crystal, space group, theory, result
Ag3Ni3Sn2, Pm, PET-OMat-S (machine-learned potential), volume of the unit cell 128.8 Å³; number of formula units Z 1
RuNi2Cu, P4/mmm, DFT-r2SCAN, cell volume 46.12 Å³; number of atoms in the cell 4
KCdAu3(CN)6, P312, DFT-r2SCAN, unit-cell volume (Z = 1) 334.4 Å³
Fe5Co9NiSi5, Pmn21, DFT-r2SCAN, volume of the conventional unit cell 440.0 Å³; number of atoms in the cell 40